AgCuAl6 (Fm-3m), neutral Al vacancy, 32-atom cell / LDA / density of states N(E) averaged over approximately E_F ± 0.4 eV 0.354 states/eV per atom